## MgScY (#107)
r2SCAN results
electronic DOS at the Fermi energy: 0.72 per eV per atom

## Ba7Pd2Ag2 (Imm2)
r2SCAN results
electronic DOS at the Fermi energy: 0.75 per eV per atom

## Ni4Mn3Ge4 (#71)
r2SCAN results
electronic DOS at the Fermi energy: 0.44 per eV per atom

## Ni2Sr3Ge4 (#12)
r2SCAN results
electronic DOS at the Fermi energy: 0.38 per eV per atom

## In2CoLa6 (#12)
r2SCAN results
electronic DOS at the Fermi energy: 0.92 per eV per atom

## ZnCu2Ca3 (#123)
r2SCAN results
electronic DOS at the Fermi energy: 0.80 per eV per atom

## Pd6ZrMg (#123)
r2SCAN results
electronic DOS at the Fermi energy: 0.65 per eV per atom

## ZnPt2Ca (#166)
r2SCAN results
electronic DOS at the Fermi energy: 0.33 per eV per atom

## CuPd2Zr (#59)
r2SCAN results
electronic DOS at the Fermi energy: 0.37 per eV per atom

## Cu3SeS (#40)
r2SCAN results
electronic DOS at the Fermi energy: 0.50 per eV per atom

## GaLaSrGe (#38)
r2SCAN results
electronic DOS at the Fermi energy: 0.32 per eV per atom

## Y2LaSb3 (#164)
r²SCAN+rVV10 results
electronic DOS at the Fermi energy: 0.11 per eV per atom

## AlPd2Ca8 (#12)
r2SCAN results
electronic DOS at the Fermi energy: 0.59 per eV per atom

## ZnAuSr (#62)
r2SCAN results
electronic DOS at the Fermi energy: 0.55 per eV per atom

## Au4AgMg2Ba (#166)
r2SCAN results
electronic DOS at the Fermi energy: 0.31 per eV per atom

## Zn5Mg7La (#44)
r2SCAN results
electronic DOS at the Fermi energy: 0.27 per eV per atom

## cubic dysprosium dihydride
r2SCAN results
electronic DOS at the Fermi energy: 0.21 per eV per atom

## ZrTiSi4 (Amm2)
r2SCAN results
electronic DOS at the Fermi energy: 0.19 per eV per atom

## Sn2In2Sr (#164)
r2SCAN results
electronic DOS at the Fermi energy: 0.19 per eV per atom

## Hf5Rh4Cu (P4/mmm)
r2SCAN results
electronic DOS at the Fermi energy: 0.77 per eV per atom

## Sn2InPd2 (#59)
r2SCAN results
electronic DOS at the Fermi energy: 0.31 per eV per atom

## AlRh6Ti5 (#71)
r2SCAN results
electronic DOS at the Fermi energy: 0.67 per eV per atom

## CoCaPN (#129)
r2SCAN results
electronic DOS at the Fermi energy: 0.24 per eV per atom

## Na3AgU2Se6 (C2/m)
r²SCAN+rVV10 results
electronic DOS at the Fermi energy: 0.17 per eV per atom

## Ga2PdRh4Fe (#123)
r2SCAN results
electronic DOS at the Fermi energy: 0.40 per eV per atom

## Fe5Ni2Pt (I4/mmm)
r2SCAN results
electronic DOS at the Fermi energy: 0.59 per eV per atom

## Ir2CoCa2 (#71)
r2SCAN results
electronic DOS at the Fermi energy: 0.42 per eV per atom

## CoTiP (#62)
r2SCAN results
electronic DOS at the Fermi energy: 0.17 per eV per atom

## AlNi4Y (#65)
r2SCAN results
electronic DOS at the Fermi energy: 0.49 per eV per atom

## Pd6SiSb2 (#189)
r2SCAN results
electronic DOS at the Fermi energy: 0.44 per eV per atom

## NiSc2 (#189)
r2SCAN results
electronic DOS at the Fermi energy: 1.13 per eV per atom

## ZnCu2RhSc4 (#166)
r2SCAN results
electronic DOS at the Fermi energy: 0.61 per eV per atom